[GGA-PBE] L12 Ni3Mn (space group Pm-3m): magnetic moment per formula unit = 4.52 μB
[r²SCAN] MnCo2Ga3 intermetallic (space group P4/mmm): net magnetic moment = 0.00 μB per formula unit
[r²SCAN] TlCuTe (thallium copper telluride) (space group P4/nmm): magnetic moment = 0.00 μB/formula unit
[r²SCAN] LiCaN (lithium calcium nitride) (space group Pnma): net magnetic moment = 0.00 μB per formula unit
[r2SCAN+rVV10] CdInCl3 (cadmium indium chloride) (space group R3m): net magnetic moment per formula unit = 0.00 μB
[r²SCAN] Ni3P-type Ta3Ge: magnetic moment per formula unit = 0.00 μB
[HSE] high-temperature clinopyroxene LiCrSi2O6: magnetic moment per formula unit = 0.00 μB
[r2SCAN+rVV10] CuBi intermetallic (space group Pmma): net moment = 0.00 μB/formula unit
[r2SCAN+rVV10] CaGd2Po4 (space group P2/m): total spin moment per formula unit = 0.00 μB
[r2SCAN+U] AlCrMoO6 (aluminum chromium molybdenum oxide) (space group P42nm): total magnetic moment = 0.00 μB per formula unit
[PBE+U] EuAu2CdGe (space group P4/nmm): magnetic moment per formula unit = 0.00 μB
[r2SCAN+rVV10] BeAs2O6 (space group C2): total magnetic moment = 0.00 μB/formula unit
[r²SCAN] Sr2Fe2OSe2F2 (space group I4/mmm): total magnetic moment = 0.00 μB per formula unit
[r²SCAN] MnGeN2 (space group Pna21): magnetic moment per formula unit = 0.00 μB
[r²SCAN] CaYRuH6 (calcium yttrium ruthenium hydride) (space group F-43m): total magnetic moment = 0.00 μB/formula unit
[r2SCAN+rVV10] SrCaI4 (strontium calcium iodide) (space group P212121): total spin moment = 0.00 μB per formula unit
[r²SCAN] Ta6Ni11CuHg2 intermetallic (space group P4mm) (remark: the magnetic order is undecided): net magnetic moment = 0.39 μB/formula unit
[r2SCAN+U] La2FeAlO6 (lanthanum iron aluminum oxide) (space group R-3): net moment = 0.00 μB per formula unit
[r²SCAN] CaCr2F8 (calcium chromium fluoride) (space group I422) (remark: another spin order may be lower): total magnetic moment = 6.00 μB per formula unit
[r2SCAN+rVV10] Ag2GeTe2S (space group Cmc21): magnetic moment = 0.00 μB/formula unit
[LDA (VWN)] TbSBr (space group Pmmn) (remark: not the ground state): magnetic moment per formula unit = 6.0 μB
[r²SCAN] Be2SiO4 (space group Imma): magnetic moment = 0.00 μB/formula unit
[r²SCAN] MgIn3 intermetallic (space group I4/mmm): magnetic moment = 0.00 μB/formula unit
[LDA (VWN)] C15 TaCo2 (space group Fd-3m): net moment = 0.00 μB/formula unit